Al3SbO7 in R3m by r2SCAN meta-GGA → density 4.235 g/cm³, mean distance to the nearest neighbour 1.815 Å, lattice constant a 8.073 Å, lattice constant c 6.559 Å, mean distance from the Sb site to its 4 nearest neighbours 1.855 Å